DFT-PBE gives DyCoSi (space group Pnma) (remark: other calculations of this phase find no net moment) a total spin moment of 4.84 μB/formula unit.

DFT-r2SCAN predicts that MgMn2S4 (space group I41/amd) has a total spin moment of 0.00 μB/formula unit.

r2SCAN+rVV10 gives Li2BiSbSe4 (space group R-3m) a total spin moment of 0.00 μB/formula unit.

DFT-r2SCAN gives scandium titanium oxide (Sc₄Ti₃O₁₂) (space group P1̄, no. 2) a total spin moment of 0.00 μB/formula unit.

DFT-r2SCAN predicts that intermetallic Cu₅Ag₃ (space group P4/mmm, no. 123) has a total spin moment of 0.00 μB/formula unit.

DFT-r2SCAN gives intermetallic Cr₄Ni (space group Fmmm, no. 69) a total spin moment of 0.00 μB/formula unit.

DFT-r2SCAN predicts that YSiAsO₆ (space group P312, no. 149) has a total spin moment of 0.00 μB/formula unit.

DFT-PBEsol gives intermetallic Fe₃Pt₂Ni₃ (space group P4mm, no. 99) (remark: another spin order may be lower) a total spin moment of 11.19 μB/formula unit.